Simulation summary

| crystal | space group | functional | remark | result | experimental value |
|---|---|---|---|---|---|
| Pb2RbIO6 | R3, no. 146 | r2SCAN+rVV10 | - | frequency of the softest optical mode at the Brillouin-zone center 58 cm-1; highest Γ-point phonon frequency including LO–TO splitting 690 cm-1; average polar-mode frequency ⟨ω⟩ 79 cm-1 | - |
| NbFeBr6 | P-1, no. 2 | r2SCAN+U | the magnetic order is undecided | maximum on-site magnetic moment 3.61 μB; volume magnetization μ0M 0.16 T; ferromagnetic stabilization energy relative to the lowest competing magnetic order 0.1 meV per magnetic atom | - |
| FeF2 | Pbca, no. 61 | r2SCAN+U | - | mass per unit volume 4.60 g/cm3; decomposition energy (negative if stable) 29 meV atom⁻¹ | FeF2 (rutile, P42/mnm): density 4.28 g/cm³ |
| bcc Fe | Im-3m | DFT-r2SCAN | - | maximum on-site magnetic moment 2.81 μB; volume magnetization μ0M 2.62 T; abs((N_↑ − N_↓)/(N_↑ + N_↓)) at EF 66 %; ferromagnetic stabilization energy relative to the lowest competing magnetic order 141 meV per magnetic atom | ordered moment 2.175 μB (α, for Fe, 300 K, spin moment), saturation magnetisation 2.15 T (purified) |